## VMo5B4 (space group P4/m)
r²SCAN results
D_calc: 8.61 g cm⁻³
formation energy ΔE_cp relative to the most competing phases: 13 meV/atom
E_coh: 6.27 eV/atom
N(E_F): 0.44 per eV per atom